Computed values

| compound | space group | system | method | remark | result |
|---|---|---|---|---|---|
| amorphous Hf55Y36Al9 oxide | - | - | r²SCAN+rVV10 | a learned potential made the glass | mass density 7.53 g/cc |
| ordered Ba0.5Sr0.5F2 | No. 123 | - | r2SCAN meta-GGA | - | electron mass m* in the basal (ab) plane 0.58 m_e; conduction-band effective mass along c 0.66 m_e |
| CaInFeF6 | No. 149 | - | BLYP | - | net spin moment 0.6 μB per atom |
| HfZrTa2Sn2 | I4mm | - | r2SCAN meta-GGA | - | 400–700 nm absorption cross section per volume of a sphere in water in the small-particle limit 15 μm²/μm³; 700–1350 nm absorption cross section per volume of a sphere in water in the small-particle limit 5.2 μm²/μm³ |
| La2SbO2 | No. 139 | - | r2SCAN meta-GGA | - | EFG tensor eigenvalue V_zz for La 5.00 ×10²¹ V/m²; quadrupole asymmetry parameter for lanthanum 0.00; absolute value of eQV_zz/h at the lanthanum nucleus 24.9 MHz; highest NQR transition frequency for La 5.34 MHz; EFG tensor eigenvalue V_zz for Sb -36.0 ×10²¹ V/m²; quadrupole asymmetry parameter for antimony 0.00 |
| TiNbN | No. 156 | - | r2SCAN meta-GGA | - | formation enthalpy -1.2 eV atom⁻¹ |
| Na3LuAt6 | No. 5 | - | r²SCAN+rVV10 | - | EFG tensor eigenvalue V_zz for Lu -2.65 ×10²¹ V/m²; quadrupole asymmetry parameter for lutetium 0.78; absolute value of eQV_zz/h at the lutetium nucleus 223 MHz; highest NQR transition frequency for Lu 44.7 MHz |
| Nb3CrAl2B2 | P3m1 | - | HSE06 hybrid DFT | - | calculated E_gap 0.0 eV |
| ZrNbMn4 | C2/m | - | r2SCAN meta-GGA | metallic, and in good metals electrons carry most of the heat | bulk modulus divided by modulus of rigidity 1.03; longitudinal wave velocity 5.44 km/s; S-wave velocity V_S 3.54 km/s; Debye-averaged speed of sound 3.88 km/s; T_D 462 K; minimum lattice contribution to the thermal conductivity 1.1 W/(m K) |
| amorphous Sn51Ga27Si12Zn10 oxide | - | - | r²SCAN+rVV10 | a learned potential made the glass | mean Born effective charge (BEC) on gallium atoms 3.01 e; mean Born effective charge (BEC) on oxygen atoms -1.99 e; mean Born effective charge (BEC) on silicon atoms 3.40 e; mean Born effective charge (BEC) on tin atoms 4.04 e; mean Born effective charge (BEC) on zinc atoms 2.23 e |
| zinc-blende ZnS | F-43m | Na on Zn's site next to Na on Zn's site | HSE06 hybrid DFT | - | ε(0/2-) − E_v 1.04 eV; E_c − ε(0/2-) 2.33 eV |
| amorphous germanium-tellurium-selenium (40 at.% Ge, 42 at.% Te and 18 at.% Se) | - | - | r²SCAN+rVV10 | a learned potential made the glass | constant-volume specific heat (harmonic approximation, 100 K) 0.195 kJ/(kg K); constant-volume specific heat (harmonic approximation, 150 K) 0.224 kJ/(kg K); constant-volume specific heat (harmonic approximation, 200 K) 0.237 kJ/(kg K); constant-volume specific heat (harmonic approximation, 250 K) 0.244 kJ/(kg K); constant-volume specific heat (harmonic approximation, 300 K) 0.248 kJ/(kg K); constant-volume specific heat (harmonic approximation, 400 K) 0.252 kJ/(kg K) |
| Cs2CoO3(001) surface | No. 64 | terminated by half a plane of O over Co | r²SCAN+U | - | surface energy γ 0.5 J/m² |
| Sr2Ge2Se5 | No. 14 | F_Se defect, site 4e at 0.32 0.51 0.29, in the growth that favours it most | r²SCAN+rVV10 with HSE06 band edges | further charges may be stable | formation energy at the VBM for charge state +1 -0.26 eV; formation energy at the VBM for charge state -1 2.89 eV |
| SbInSeTe2 | No. 160 | - | r²SCAN+rVV10 | doubtful: it includes the strain energy of another functional's geometry | formation enthalpy -0.3 eV atom⁻¹ |
| Sc3PtGa5 | No. 189 | - | r2SCAN meta-GGA | - | plasma frequency ω_p 2.6 eV; rms Fermi velocity 0.44 ×10⁶ m/s; ħω_ln 19 meV; Allen–Dynes root-mean-square phonon frequency ω_2 22 meV; product λ⟨ω²⟩ of electron-phonon coupling strength and mean-square phonon energy 81 meV²; phonon energy at which the cumulative electron-phonon coupling λ(ω) reaches half its total 22 meV |
| LaRhH2 | No. 123 | - | r2SCAN meta-GGA | - | partial DOS of La 5d states at E_F per eV and La atom 0.70; partial DOS of La 4f states at E_F per eV and La atom 0.071; partial DOS of Rh 4d states at E_F per eV and Rh atom 0.42; partial DOS of H 1s states at E_F per eV and H atom 0.033 |
| Sc6Ge | No. 174 | - | the learned potential PET-MAD, at its own relaxed structure and not DFT's | - | volume after relaxation with a machine learning potential 23.20 A^3/atom; formation energy from a machine learning potential at its own optimized geometries -0.275 eV atom⁻¹; ML-potential decomposition energy (negative if stable, all structures relaxed with the same potential) 83 meV per atom |
| Rh4Pd2Sn2B | No. 139 | - | r2SCAN meta-GGA | - | Sn 5p electron count per atom (filled states) 2.4; normalized first moment of the occupied Sn 5p projected density of states about E_F -4.15 eV; B 2p electron count per atom (filled states) 2.3; normalized first moment of the occupied B 2p projected density of states about E_F -5.12 eV |
| GeSb2S4 | I-4m2 | - | PET-MAD-S 1.6 (machine-learned potential) | doubtful: it includes the strain energy of another functional's geometry | formation enthalpy -0.1 eV atom⁻¹ |
| Pd3S(110) (Cmcm)/CuNbO3(110) (C2/m) interface | - | - | r²SCAN+rVV10 with HSE06 band edges | this method failed a lab check: a barrier's change between two metals on one substrate | electron injection barrier 0.90 eV; hole injection barrier 1.34 eV |
| YTlSTe | No. 160 | - | rMGGAC | - | calculated E_gap 1.7 eV |
| WMo3S6Te2 | P3m1 | -1.2% biaxial strain in the (0001) plane | rVV10 | - | lowest optical phonon frequency at Γ (imaginary shown as negative) 17.05 1/cm |
| YScZr | No. 156 | - | DFT (PBEsol) | without LO-TO splitting | top zone-centre optical mode 185 1/cm |
| Zr2TiN3 | No. 71 | - | r2SCAN meta-GGA | - | cell volume per atom 11 A^3/atom |
| CsPrS2 | No. 166 | - | r²SCAN+rVV10 | - | maximum phonon wavenumber 280 1/cm; highest Γ-point LO phonon wavenumber 280 1/cm; centroid of the phonon DOS 145 1/cm; θ_D (from mean phonon frequency) 278 K; largest phonon DOS gap 19 1/cm; zero-point energy 26.9 meV per atom |
| Ba2InGaO5 | No. 74 | p-type conduction | r²SCAN + SOC | - | Seebeck coefficient S at T = 900 K and doping concentration 1e+18 cm⁻³ 630 uV/K; Seebeck coefficient S at T = 900 K and doping concentration 1e+19 cm⁻³ 432 uV/K; Seebeck coefficient S at T = 900 K and doping concentration 1e+20 cm⁻³ 234 uV/K; Seebeck coefficient S at T = 900 K and doping concentration 1e+21 cm⁻³ 61 uV/K |
| CuC3N3H4Cl | No. 2 | - | r²SCAN and r²SCAN+rVV10 | - | ω_LO,max 3260 1/cm |
| Y4AuAsTe2 | P2/m | - | r²SCAN+rVV10 | - | ε_1 at 633 nm 4.4; imaginary part of the dielectric constant at a wavelength of 633 nm 4.9 |
| LiBiZnF6 | No. 163 | - | r2SCAN meta-GGA | - | EFG tensor eigenvalue V_zz for F 6.87 ×10²¹ V/m²; quadrupole asymmetry parameter for fluorine 0.62 |
| Mg5In2 | Ibam | neutral In vacancy, In-rich | r2SCAN meta-GGA | - | formation energy before geometry optimization 1.51 eV |
| C4H4O4N2 | No. 14 | - | r²SCAN and r²SCAN+rVV10 | - | ε_inf 3.27; ε_0 − ε_∞ 1.13; refraction index 1.81; birefringence Δn 0.644; sub-bandgap reflectance 0.083; electronic polarizability α_e 14.2 Å³ per formula unit |